First-principles data

Substitutional Ti on the Ca site (Ti_Ca) (next to 12 Al, 3 Ba and 1 Ca) in intermetallic BaCa₃Al₈ [P3m1, No. 156] (on 1 of 9 sublattice sites) was studied in PBEsol, where its substitution energy equals 1.35 eV.
CsCeI₄ (cesium cerium iodide) [C2/c, No. 15] was studied in r2SCAN+U, where its energy above hull (E_hull) equals 58 meV/atom and its crystal density equals 4.42 g/cm³.
Within r2SCAN+rVV10, Ba₄Te₂SeS [P2/m, No. 10] is found to have a shear modulus G of 21.4 GPa, an elastic modulus (E) of 53.9 GPa, a Poisson's ratio σ of 0.26, a crystal density of 4.93 g/cm³, an incompressibility K of 37.3 GPa and a universal anisotropy of 1.2.
Within AM05, the (10-10) face of intermetallic SrNiCu₂Ga₄ [R-3m, No. 166] (3.6 Å thick film) is found to have a work function φ of 3.71 eV.